{"formula": "melilite-type La₂N₄O₃Si₃", "xc": "MACE-MPA-0 (machine-learned potential)", "unit cell volume (24 atoms) [Å³]": 313.9, "volume per atom [Å³]": 13.08}